DFT results

MEAM (force field) predicts that MoPt2 intermetallic (Immm, #71) (-1% uniaxial strain parallel to [100]) has a lowest optical phonon at the zone centre (negative if imaginary) of 84.76 cm⁻¹. r²SCAN gives Ta4CuAg2 (Cmmm) a lowest optical phonon at the zone centre (negative if imaginary) of 68.45 cm⁻¹. GGA-PBEsol gives AsB4N2P (Pm, #6) (pressurized to 1.5 GPa) a lowest optical phonon at the zone centre (negative if imaginary) of 158.4 cm⁻¹. GGA-PBEsol gives HfPdAgCd intermetallic (F-43m, #216) a lowest optical phonon at the zone centre (negative if imaginary) of 103.4 cm⁻¹. PET-OMAD-S (machine-learned potential) predicts that La2AuAl7 (P4mm) has a lowest optical phonon at the zone centre (negative if imaginary) of 55.24 cm⁻¹. MACE-MPA-0 (machine-learned potential) gives CMo2NTa2 (P-3m1, #164) a lowest optical phonon at the zone centre (negative if imaginary) of 37.69 cm⁻¹. LDA predicts that the rubidium silver iodide Rb3AgI2 (Immm, #71) has a lowest optical phonon at the zone centre (negative if imaginary) of 31.27 cm⁻¹. MACE-MPA-0 (machine-learned potential) gives AuH2I4Rb (I222, #23) a lowest optical phonon at the zone centre (negative if imaginary) of -40.73 cm⁻¹. GGA-PBEsol gives GeMg4Mn4Si3 (I4mm, #107) (remark: not the ground state) a lowest optical phonon at the zone centre (negative if imaginary) of 114.0 cm⁻¹. HSE gives Sr2RuGa intermetallic (R3m, #160) (pressurized to 3 GPa) a lowest optical phonon at the zone centre (negative if imaginary) of 78.52 cm⁻¹. r²SCAN predicts that BaPdCdGa intermetallic (R3m, #160) (at the lattice parameters of BaPdInGa) has a lowest optical phonon at the zone centre (negative if imaginary) of 58.94 cm⁻¹. GGA-PBEsol predicts that the rubidium potassium hydride Rb4KH5 (R-3m, #166) has a lowest optical phonon at the zone centre (negative if imaginary) of 33.88 cm⁻¹, a mean electronic relative permittivity of 2.943, a long-wavelength refractive index (mean over directions) of 1.716 and a birefringence (extraordinary less ordinary index) of 0.001. PET-MAD-S 1.6 (machine-learned potential) gives the strontium gold nitride Sr2AuN (R3m, #160) a lowest optical phonon at the zone centre (negative if imaginary) of 66.92 cm⁻¹. GGA-PBEsol gives the strontium bismuth oxide Sr2Bi2O7 (Imma, #74) (-0.8% uniaxial strain parallel to [001]) a lowest optical phonon at the zone centre (negative if imaginary) of 38.49 cm⁻¹. GFN1-xTB (tight binding) gives wurtzite InP (P6_3mc, #186) a lowest optical phonon at the zone centre (negative if imaginary) of 46.24 cm⁻¹. HSE gives CaGa2S3Se (P1, #1) a lowest optical phonon at the zone centre (negative if imaginary) of 82.87 cm⁻¹. HSE predicts that Cs2GeP2 (Ibam, #72) ((100) in-plane biaxial strain of -2.4%) has a lowest optical phonon at the zone centre (negative if imaginary) of 37.35 cm⁻¹. HISS predicts that the barium strontium oxide BaSr3O4 (Pm-3m, #221) (+2% biaxial strain in (001), no Poisson relaxation) has a lowest optical phonon at the zone centre (negative if imaginary) of 87.53 cm⁻¹. r2SCAN+D3(BJ) gives PoGa2S4 (I4/m) a lowest optical phonon at the zone centre (negative if imaginary) of 97.59 cm⁻¹, a mean electronic relative permittivity of 6.898, a long-wavelength refractive index (mean over directions) of 2.626 and a birefringence (extraordinary less ordinary index) of -0.346. r²SCAN gives Na2CuNbS4 (I-42m) a lowest optical phonon at the zone centre (negative if imaginary) of 68.76 cm⁻¹. r²SCAN predicts that LaLuZrGa2 intermetallic (I-4m2, #119) (pressurized to 2 GPa) has a lowest optical phonon at the zone centre (negative if imaginary) of 82.14 cm⁻¹. GGA-PBEsol predicts that the magnesium tin oxide MgSnO3 (Pnma, #62) (at the lattice parameters of CdSnO3) has a lowest optical phonon at the zone centre (negative if imaginary) of -121.8 cm⁻¹. PET-OMat-S+D3(BJ) (machine-learned potential) gives AsMgNaO4 (I-4, #82) a lowest optical phonon at the zone centre (negative if imaginary) of 146.2 cm⁻¹, a mean lattice thermal conductivity at 300 K of 4.390 W/(m K), a lattice thermal conductivity across the c axis at 300 K of 4.741 W/(m K), a lattice thermal conductivity along the c axis at 300 K of 3.689 W/(m K) and a mean lattice thermal conductivity at 300 K with a single isotope of each element of 4.396 W/(m K). r²SCAN gives Mg2ZnSeTe2 (I-4m2) a lowest optical phonon at the zone centre (negative if imaginary) of 54.13 cm⁻¹. r²SCAN gives hexagonal BMg3N3 ((0001) in-plane biaxial strain of -1.5%) a lowest optical phonon at the zone centre (negative if imaginary) of 52.79 cm⁻¹. GGA-PBEsol predicts that La2ScSn2 intermetallic (Immm, #71) has a lowest optical phonon at the zone centre (negative if imaginary) of 65.67 cm⁻¹, an electron-phonon coupling constant λ of 0.238 and an electrons' mean free path at 300 K of 4.705 nm. BEEF-vdW gives the zirconium tin oxide ZrSnO4 (I4_1/amd, #141) a lowest optical phonon at the zone centre (negative if imaginary) of 68.22 cm⁻¹. HISS gives Ba2SeH2 (I4/mmm) (+1% biaxial strain in the (100) plane) a lowest optical phonon at the zone centre (negative if imaginary) of 71.35 cm⁻¹. PET-MAD-S 1.6 (machine-learned potential) gives TiGe (Pnma) a lowest optical phonon at the zone centre (negative if imaginary) of 104.3 cm⁻¹. GGA-PBEsol gives PtAg2Cu3 intermetallic (P-6m2, #187) a lowest optical phonon at the zone centre (negative if imaginary) of 41.06 cm⁻¹. HSE gives the hafnium tin oxide HfSn2O6 (P-31m, #162) (-1.2% uniaxial strain parallel to [0001]) a lowest optical phonon at the zone centre (negative if imaginary) of 106.8 cm⁻¹. r²SCAN gives Pd2CuGa intermetallic (P4/mmm, #123) ((001) in-plane biaxial strain of +0.8%) a lowest optical phonon at the zone centre (negative if imaginary) of 105.2 cm⁻¹.